First-principles data

- Ag1 F6 Ga1 Tl2 (space group Fm-3m): DFT-r2SCAN DOS effective mass m_d* of the conduction band 1.3 m0, 300 K effective density of conduction-band states N_C 3.8e+19 per cm³, energy separation to the next conduction band 1.18 eV, effective mass of holes 3.0 m0, valence-band density-of-states effective mass 13 m0, N_v at 300 K 1.2e+21 per cm³
- Cs1 S1 Se1 Y1 (space group P-3m1): r2SCAN+rVV10 DOS effective mass m_d* of the conduction band 1.2 m0, 300 K effective density of conduction-band states N_C 3.2e+19 per cm³, energy separation to the next conduction band 0.29 eV, effective mass of holes 0.88 m0, valence-band density-of-states effective mass 2.1 m0, N_v at 300 K 7.6e+19 per cm³
- TlCu3S2 (space group C2/m): DFT-r2SCAN DOS effective mass m_d* of the conduction band 0.82 m0, 300 K effective density of conduction-band states N_C 1.8e+19 per cm³, energy separation to the next conduction band 0.48 eV, effective mass of holes 0.73 m0, valence-band density-of-states effective mass 2.7 m0, N_v at 300 K 1.1e+20 per cm³
- Ag2 Ga2 S1 Se3 (space group C2): DFT-r2SCAN DOS effective mass m_d* of the conduction band 0.13 m0, 300 K effective density of conduction-band states N_C 1.2e+18 per cm³, energy separation to the next conduction band 1.70 eV, effective mass of holes 0.68 m0, valence-band density-of-states effective mass 0.82 m0, N_v at 300 K 1.9e+19 per cm³
- C9H7BrCl3N3 (space group P21): r2SCAN+rVV10 DOS effective mass m_d* of the conduction band 4.0 m0, 300 K effective density of conduction-band states N_C 2e+20 per cm³, energy separation to the next conduction band 0.17 eV, effective mass of holes 6.5 m0, valence-band density-of-states effective mass 7.6 m0, N_v at 300 K 5.3e+20 per cm³
- Al1 H1 O5 S1 (space group C2/c): DFT-r2SCAN DOS effective mass m_d* of the conduction band 0.49 m0, 300 K effective density of conduction-band states N_C 8.7e+18 per cm³, energy separation to the next conduction band 1.53 eV, effective mass of holes 2.8 m0, valence-band density-of-states effective mass 6.1 m0, N_v at 300 K 3.7e+20 per cm³
- C16H13BrN2O4S (space group P-1): r2SCAN+rVV10 DOS effective mass m_d* of the conduction band 4.3 m0, 300 K effective density of conduction-band states N_C 2.3e+20 per cm³, energy separation to the next conduction band 0.12 eV, effective mass of holes 3.2 m0, valence-band density-of-states effective mass 4.3 m0, N_v at 300 K 2.2e+20 per cm³
- Fr1 H1 Pd1 (space group Cmcm): r2SCAN+rVV10 DOS effective mass m_d* of the conduction band 1.2 m0, 300 K effective density of conduction-band states N_C 3.1e+19 per cm³, energy separation to the next conduction band 1.59 eV, effective mass of holes 1.8 m0, valence-band density-of-states effective mass 13 m0, N_v at 300 K 1.2e+21 per cm³
- O6 Pb1 Rb2 Se2 (space group R-3m): DFT-r2SCAN DOS effective mass m_d* of the conduction band 0.48 m0, 300 K effective density of conduction-band states N_C 8.2e+18 per cm³, energy separation to the next conduction band 0.81 eV, effective mass of holes 3.4 m0, valence-band density-of-states effective mass 10 m0, N_v at 300 K 8.1e+20 per cm³
- Cl6 Cr1 Cs1 Pu1 (space group C2): r2SCAN+U+rVV10 DOS effective mass m_d* of the conduction band 21 m0, 300 K effective density of conduction-band states N_C 2.4e+21 per cm³, spacing of the two lowest conduction bands in the spin channel of the CBM 0.10 eV, effective mass of holes 18 m0, valence-band density-of-states effective mass 11 m0, N_v at 300 K 9.2e+20 per cm³
- SrS2O6 (space group R3): r2SCAN+rVV10 DOS effective mass m_d* of the conduction band 1.3 m0, 300 K effective density of conduction-band states N_C 3.7e+19 per cm³, energy separation to the next conduction band 0.81 eV, effective mass of holes 2.6 m0, valence-band density-of-states effective mass 5.7 m0, N_v at 300 K 3.4e+20 per cm³
- Sr2CuO2(CO3) (space group I4/m): DFT-r2SCAN DOS effective mass m_d* of the conduction band 1.5 m0, 300 K effective density of conduction-band states N_C 4.5e+19 per cm³, spacing of the two lowest conduction bands in the spin channel of the CBM 1.68 eV, effective mass of holes 0.56 m0, valence-band density-of-states effective mass 1.7 m0, N_v at 300 K 5.6e+19 per cm³